Calculated properties

## SrGaAl (space group P4/nmm)
DFT (r2SCAN) results
Ga 4s electron count per atom (filled states): 1.3
normalized first moment of the occupied Ga 4s projected density of states about E_F: -6.19 eV
Ga 4p electron count per atom (filled states): 2.8
normalized first moment of the occupied Ga 4p projected density of states about E_F: -2.42 eV
Al 3p electron count per atom (filled states): 2.1
normalized first moment of the occupied Al 3p projected density of states about E_F: -3.75 eV

## WCrP2 (space group Pmc21)
DFT (r2SCAN) results
W 5d electron count per atom (filled states): 5.2
normalized first moment of the occupied W 5d projected density of states about E_F: -3.40 eV
Cr 3d electron count per atom (filled states): 5.2
normalized first moment of the occupied Cr 3d projected density of states about E_F: -2.39 eV
P 3p electron count per atom (filled states): 3.5
normalized first moment of the occupied P 3p projected density of states about E_F: -4.74 eV

## Mg2ZnSnF8 (space group Cmmm)
DFT (r2SCAN) results
Zn 3d electron count per atom (filled states): 10
occupied Zn 3d band center relative to the valence band maximum: -5.11 eV
Sn 5s electron count per atom (filled states): 1.9
occupied Sn 5s band center relative to the valence band maximum: -3.26 eV
Sn 5p electron count per atom (filled states): 0.7
occupied Sn 5p band center relative to the valence band maximum: -5.53 eV

## Sr3LaBiCu2HgO10 (space group P1)
r2SCAN+U results
La 5d electron count per atom (filled states): 1.2
normalized first moment of the occupied La 5d projected density of states about E_F: -3.54 eV
La 4f electron count per atom (filled states): 0.2
normalized first moment of the occupied La 4f projected density of states about E_F: -2.67 eV
Bi 6s electron count per atom (filled states): 1.2
normalized first moment of the occupied Bi 6s projected density of states about E_F: -10.10 eV

## C6H12CaN4O9S2 (space group P-1)
r2SCAN+rVV10 results
C 2p electron count per atom (filled states): 2.8
occupied C 2p band center relative to the valence band maximum: -4.39 eV
O 2p electron count per atom (filled states): 4.9
occupied O 2p band center relative to the valence band maximum: -3.15 eV
N 2p electron count per atom (filled states): 3.4
occupied N 2p band center relative to the valence band maximum: -4.43 eV

## Bi3FeO6 (space group Cmc2_1)
r2SCAN+U results
Bi 6s electron count per atom (filled states): 1.8
occupied Bi 6s band center relative to the valence band maximum: -8.35 eV
Bi 6p electron count per atom (filled states): 1.3
occupied Bi 6p band center relative to the valence band maximum: -3.80 eV
Fe 3d electron count per atom (filled states): 5.7
occupied Fe 3d band center relative to the valence band maximum: -5.46 eV

## CsMnP4O12 (space group P2_1)
r2SCAN+U results
O 2p electron count per atom (filled states): 5.0
occupied O 2p band center relative to the valence band maximum: -3.53 eV

## Gd5C6Cl3 (space group C2/m)
DFT (r2SCAN) results
Gd 5d electron count per atom (filled states): 1.8
normalized first moment of the occupied Gd 5d projected density of states about E_F: -3.93 eV
Gd 4f electron count per atom (filled states): 7.1
normalized first moment of the occupied Gd 4f projected density of states about E_F: -5.42 eV
C 2p electron count per atom (filled states): 3.1
Cl 3p electron count per atom (filled states): 5.4

## Er2CuGe6 (space group Amm2)
DFT (r2SCAN) results
Er 5d electron count per atom (filled states): 2.3
normalized first moment of the occupied Er 5d projected density of states about E_F: -3.09 eV
Cu 3d electron count per atom (filled states): 9.7
normalized first moment of the occupied Cu 3d projected density of states about E_F: -4.51 eV
Ge 4s electron count per atom (filled states): 1.4
normalized first moment of the occupied Ge 4s projected density of states about E_F: -8.91 eV

## Cs2ZrBr4F2 (space group C2/m)
r2SCAN+rVV10 results
F 2p electron count per atom (filled states): 5.6
occupied F 2p band center relative to the valence band maximum: -3.52 eV

## Zr2Ni2Al (space group P4/mbm)
DFT (r2SCAN) results
Zr 4d electron count per atom (filled states): 3.2
normalized first moment of the occupied Zr 4d projected density of states about E_F: -2.38 eV
Ni 3d electron count per atom (filled states): 8.8
normalized first moment of the occupied Ni 3d projected density of states about E_F: -2.31 eV
Al 3p electron count per atom (filled states): 2.5
normalized first moment of the occupied Al 3p projected density of states about E_F: -2.64 eV

## MnRh4 (space group I4/m)
DFT (r2SCAN) results
Mn 3d electron count per atom (filled states): 5.5
normalized first moment of the occupied Mn 3d projected density of states about E_F: -2.93 eV
Rh 4d electron count per atom (filled states): 8.2
normalized first moment of the occupied Rh 4d projected density of states about E_F: -2.96 eV

## GdY2Mg3Pd2Ag (space group Amm2)
DFT (r2SCAN) results
Gd 5d electron count per atom (filled states): 2.3
normalized first moment of the occupied Gd 5d projected density of states about E_F: -1.87 eV
Gd 4f electron count per atom (filled states): 7.0
normalized first moment of the occupied Gd 4f projected density of states about E_F: -5.60 eV
Y 4d electron count per atom (filled states): 2.2
normalized first moment of the occupied Y 4d projected density of states about E_F: -1.86 eV

## Ru4Al3Si (space group P4/mmm)
DFT (r2SCAN) results
Ru 4d electron count per atom (filled states): 7.6
normalized first moment of the occupied Ru 4d projected density of states about E_F: -2.34 eV
Al 3p electron count per atom (filled states): 2.0
normalized first moment of the occupied Al 3p projected density of states about E_F: -3.83 eV
Si 3p electron count per atom (filled states): 2.5
normalized first moment of the occupied Si 3p projected density of states about E_F: -4.69 eV

## Mg12In3Ga (space group P4/mmm)
DFT (r2SCAN) results
Ga 4p electron count per atom (filled states): 3.5
normalized first moment of the occupied Ga 4p projected density of states about E_F: -2.42 eV

## SrLa2Mg9 (space group R-3m)
DFT (r2SCAN) results
La 5d electron count per atom (filled states): 2.8
normalized first moment of the occupied La 5d projected density of states about E_F: -1.07 eV
La 4f electron count per atom (filled states): 0.1
normalized first moment of the occupied La 4f projected density of states about E_F: -0.61 eV